DFT results

formula & space group & method & remark & Pugh's ductility index (B/G) & v$_{l}$ [km s⁻¹] & speed of sound (transverse waves) [km s⁻¹] & average sound velocity [km s⁻¹] & Debye characteristic temperature [K] & κ$_{ph}$,min [W m-1 K-1] \\
\hline
CuNiMnS4 & Imma & r²SCAN & metallic, and in good metals electrons carry most of the heat & 2.35 & 5.79 & 3.02 & 3.37 & 398 & 1.0 \\
BaCuIn$_{4}$ & Cmcm & r²SCAN & metallic, and in good metals electrons carry most of the heat & 1.78 & 3.38 & 1.91 & 2.13 & 215 & 0.46 \\